DFT results

Within r2SCAN, Zr₈Ni₃Au (C222) is found to have a colour CIELAB (L*) of 82, a colour CIELAB (a*) of 1, a colour CIELAB (b*) of 6 and a colour CIELAB (C*) of 6.
Within r2SCAN, K₃LiPu₂O₉ (P-3m1) is found to have a volume of 14.5 Å³/atom.
the H-terminated diamond(111)–Mo₃Ge interface was studied in r²SCAN with HSE06 band edges (remark: this method failed its lab check), where its electron barrier equals 4.77 eV and its hole barrier equals 0.53 eV.
Ni3PtO2(BO3)2 (C2/m) was studied in r²SCAN+U, where its highest phonon frequency equals 1524 cm-1, its highest longitudinal phonon frequency at gamma equals 1473 cm-1, its mean phonon frequency equals 491 cm-1, its Debye temperature of the mean phonon frequency equals 941 K, its widest phonon gap equals 175 cm-1 and its zero point energy equals 91.2 meV/atom.
Ag₃AlTe₃ (C222₁) was studied in r²SCAN+rVV10, where its calculated band gap equals 0.65 eV.
Within HSE06, BiGaGeO₅ (C2/c) is found to have an electronic permittivity of 4.38, a refractive index of 2.09, a birefringence of 0.062, a reflectance below the gap of 0.125 and an electronic polarisability of 12.4 Å³ per formula unit.
NiMn₂O₆ (P-31m) was studied in r²SCAN+U+rVV10, where its calculated least direct gap equals 1.66 eV.
Within r²SCAN+rVV10, C₁₂H₁₃NO₄ (P-1) is found to have an elastic constant (C45) of -0.7 GPa, an elastic constant (C46) of 3.9 GPa and an elastic constant (C56) of 2.6 GPa.